Calculated properties

N3Rb [No. 166] by r2SCAN → unit cell volume (hexagonal axes) 282.0 Å³, number of formula units Z 3
Au5Pd4 [No. 12] by PET-MAD-S 1.6 (machine-learned potential) → cell volume V 296.3 Å³, number of atoms in the cell 18, volume per atom 16.46 Å³